Calculations on perovskite NdMnO3 with r²SCAN yield a cell volume of 235.6 Å³, a number of atoms in the cell of 20 and a volume per atom of 11.78 Å³.

With r²SCAN+rVV10, we obtain for oldhamite (CaS) a cell volume of 182.6 Å³, a number of formula units Z of 4 and a volume per atom of 22.83 Å³.

Calculations on WMo3N4 (#186) with AM05 yield a unit-cell volume of 158.0 Å³, a number of formula units Z of 2 and a volume per atom of 9.878 Å³.

With r²SCAN, we obtain for Mg2AlSn (#139) a cell volume of 167.2 Å³ and a number of formula units Z of 2.

With r²SCAN, we obtain for Zr2PTe2 (#166) a unit cell volume (hexagonal axes, Z = 3) of 390.8 Å³.

With GGA-PBEsol, we obtain for Yb2CoNi3Si4 (#21) a volume of the unit cell (Z = 2) of 286.1 Å³.

With r²SCAN, we obtain for RbK3(O2)4 (I4/mmm) a unit cell volume of 458.2 Å³ and a number of formula units Z of 2.

With r²SCAN, we obtain for In2CrTeO8 (#65) a unit cell volume (24 atoms) of 281.5 Å³ and a volume per atom of 11.73 Å³.

With GGA-PBEsol, we obtain for Au3In (#194) a unit cell volume of 143.2 Å³ and a number of formula units Z of 2.

Calculations on CoNiAl2 (#160) with EAM (force field) (remark: doubtful: it relaxed to a cell whose proportions differ from the given one's by over 8%) yield a unit-cell volume (hexagonal axes) of 163.9 Å³ and a number of formula units Z of 3.

With r²SCAN, we obtain for AlGeVO6 (C2) a cell volume V (Z = 4) of 646.6 Å³.

Calculations on GaAl2P3 (#36) with r²SCAN+D3(BJ)-ATM yield a unit-cell volume of 486.3 Å³, a number of formula units Z of 4 and a volume per atom of 20.26 Å³.

With GGA-PBEsol, we obtain for AgAlSSe (#9) a unit-cell volume of 356.4 Å³ and a number of formula units Z of 4.

With r²SCAN, we obtain for AgFe2F7 (#2) a cell volume of 293.8 Å³, a number of atoms in the cell of 20 and a volume per atom of 14.69 Å³.

Calculations on NbCu2Al3 (#123) with TM yield a conventional cell volume (6 atoms) of 83.84 Å³ and a volume per atom of 13.97 Å³.

With rev-vdW-DF2, we obtain for ordered CaSn2Se0.5S2.5 (#65) a cell volume V (24 atoms) of 610.5 Å³.